Simulation summary

| Compound | Symmetry | Method | Result |
|---|---|---|---|
| monoclinic BaRh₂Si₉ | C2/c | r²SCAN | formation energy relative to the convex hull 11 meV/atom; atomization energy per atom 4.97 eV/atom; mass density 4.75 g cm⁻³ |
| tetragonal RbCuPS₄ | I4/mcm | r²SCAN+rVV10 | electron mass m* in the basal (ab) plane 4.0 mₑ; effective electron mass in the c direction 1.3 mₑ |